{"compound": "CuAl2-type Ta2Ni", "system": "magnesium replacing tantalum, 1 in 16", "method": "optPBE-vdW", "remark": "doubtful: it includes the strain energy of another functional's geometry", "energy of substitution [eV]": 0.96}
{"compound": "triclinic FeTi2O5", "space_group": "P-1", "system": "nitrogen replacing oxygen (next to 2 Fe and 2 Ti), 1 in 20", "method": "BEEF-vdW", "remark": "doubtful: it includes the strain energy of another functional's geometry", "energy of substitution [eV]": 3.24}
{"compound": "hexagonal Nb4InGaB2", "space_group": "P-6m2", "system": "germanium replacing indium, 1 in 4", "method": "PET-OMat-S (machine-learned potential)", "energy of substitution [eV]": -0.45}
{"compound": "tetragonal In3Al2As5", "space_group": "I-4m2", "system": "germanium replacing indium (site 2 of 2), 1 in 9", "method": "HSE", "energy of substitution [eV]": 1.51}
{"compound": "cubic AuZnGe", "space_group": "F-43m", "system": "cadmium replacing gold, 1 in 8", "method": "r2SCAN+rVV10", "remark": "doubtful: it includes the strain energy of another functional's geometry", "energy of substitution [eV]": 0.92}
{"compound": "La4InTe3", "space_group": "I4/mmm", "system": "Pb substituting for In, 1 in 4", "method": "r²SCAN", "energy of substitution [eV]": -0.69}
{"compound": "monoclinic InGa3P3Sb", "space_group": "Pm", "system": "silicon replacing indium, 1 in 4", "method": "DFT-LDA", "remark": "doubtful", "energy of substitution [eV]": 0.33}
{"compound": "cubic PdP3", "space_group": "Im-3", "system": "arsenic replacing phosphorus, 1 in 24", "method": "GGA-PBEsol", "energy of substitution [eV]": 0.33}
{"compound": "hexagonal WSi2", "space_group": "P6_222", "system": "gadolinium replacing tungsten, 1 in 9", "method": "SevenNet-0 (machine-learned potential)", "energy of substitution [eV]": -0.11}
{"compound": "TaS2", "space_group": "R-3m", "system": "Te substituting for S (site 2 of 2), 1 in 16", "method": "SevenNet-l3i5 (machine-learned potential)", "remark": "doubtful: it includes the strain energy of another functional's geometry", "energy of substitution [eV]": 0.97}
{"compound": "triclinic Ba5Sr4Ca4", "space_group": "P-1", "system": "magnesium replacing strontium, 1 in 8", "method": "vdW-DF2", "remark": "doubtful: it includes the strain energy of another functional's geometry", "energy of substitution [eV]": 0.04}
{"compound": "scheelite ScVO4", "system": "antimony replacing scandium, 1 in 4", "method": "DFT-LDA", "remark": "doubtful: it includes the strain energy of another functional's geometry", "energy of substitution [eV]": 7.18}
{"compound": "L12 TaCo3", "space_group": "Pm-3m", "system": "magnesium replacing tantalum, 1 in 8", "method": "optB86b-vdW", "remark": "doubtful: it includes the strain energy of another functional's geometry", "energy of substitution [eV]": 2.13}
{"compound": "rhombohedral Ba2ScBiO6", "space_group": "R-3", "system": "chlorine replacing oxygen, 1 in 18", "method": "WC", "remark": "doubtful: it includes the strain energy of another functional's geometry", "energy of substitution [eV]": 1.30}
{"compound": "hexagonal SrAu6Ga4", "space_group": "P-6m2", "system": "cadmium replacing gallium (9-fold site), 1 in 12", "method": "HSE", "energy of substitution [eV]": 0.33}
{"compound": "triclinic Tl2Cu2ZrS4", "space_group": "P-1", "system": "selenium replacing sulfur (3-fold site), 1 in 12", "method": "MACE-MPA-0 (machine-learned potential)", "energy of substitution [eV]": 0.20}
{"compound": "B2 RhIn", "system": "tantalum replacing rhodium, 1 in 16", "method": "WC", "remark": "doubtful: it includes the strain energy of another functional's geometry", "energy of substitution [eV]": 2.41}
{"compound": "hexagonal Y5Ge3", "space_group": "P6_3/mcm", "system": "platinum replacing germanium, 1 in 12", "method": "r2SCAN+SOC", "remark": "doubtful: it includes the strain energy of another functional's geometry", "energy of substitution [eV]": 0.14}
{"compound": "triclinic Ba2NiTe4O10Cl2", "space_group": "P-1", "system": "nitrogen replacing oxygen (site 5 of 5), 1 in 20", "method": "r²SCAN", "energy of substitution [eV]": 4.22}
{"compound": "ZrTi4Ir", "space_group": "C2/m", "system": "Hf substituting for Ti (13-fold site), 1 in 24", "method": "PET-MAD-S 1.6 (machine-learned potential)", "energy of substitution [eV]": 0.33}
{"compound": "cubic SiC2N4", "space_group": "Pn-3m", "system": "gold replacing silicon, 1 in 8", "method": "SevenNet-0 (machine-learned potential)", "energy of substitution [eV]": 7.63}
{"compound": "CuMoO4-III", "space_group": "P-1", "system": "Li substituting for Mo, 1 in 4", "method": "GGA-PBEsol", "remark": "not the ground state", "energy of substitution [eV]": 7.23}
{"compound": "hexagonal Ca5Sb3", "space_group": "P6_3/mcm", "system": "indium replacing antimony, 1 in 12", "method": "DFT-LDA", "energy of substitution [eV]": 1.70}
{"compound": "zinc-blende CdTe", "space_group": "F-43m", "system": "Pd substituting for Cd, 1 in 16", "method": "r²SCAN", "remark": "doubtful", "energy of substitution [eV]": 1.85}
{"compound": "trigonal Hf2S", "space_group": "P-3m1", "system": "tungsten replacing hafnium, 1 in 18", "method": "HSE", "energy of substitution [eV]": 3.14}
{"compound": "2H-WS2", "space_group": "P63/mmc", "system": "Si substituting for S, 1 in 16", "method": "rev-vdW-DF2", "remark": "doubtful: it includes the strain energy of another functional's geometry", "energy of substitution [eV]": 3.73}
{"compound": "rhombohedral Ga3Al4P2As5", "space_group": "R3m", "system": "germanium replacing arsenic (site 1 of 5), 1 in 15", "method": "DFT-LDA", "remark": "doubtful: it includes the strain energy of another functional's geometry", "energy of substitution [eV]": 1.21}
{"compound": "tetragonal W2Rh9Ga", "space_group": "P4/mmm", "system": "silicon replacing gallium, 1 in 4", "method": "PET-OMAD-S (machine-learned potential)", "energy of substitution [eV]": -0.37}
{"compound": "Rb2Na2ThO4", "space_group": "C2/m", "system": "Ba substituting for Na, 1 in 6", "method": "HSE", "remark": "doubtful: it includes the strain energy of another functional's geometry", "energy of substitution [eV]": -0.25}
{"compound": "cubic ZrNiCuZn", "space_group": "F-43m", "system": "manganese replacing nickel, 1 in 8", "method": "PET-OMat-S (machine-learned potential)", "energy of substitution [eV]": 1.32}
{"compound": "trigonal Nb2Mo2S7Se", "space_group": "P3m1", "system": "arsenic replacing sulfur (site 1 of 7), 1 in 21", "method": "rev-vdW-DF2", "energy of substitution [eV]": 2.31}
{"compound": "MnIr7", "space_group": "I4/mmm", "system": "Mo substituting for Mn, 1 in 4", "method": "GGA-PBEsol", "energy of substitution [eV]": -0.73}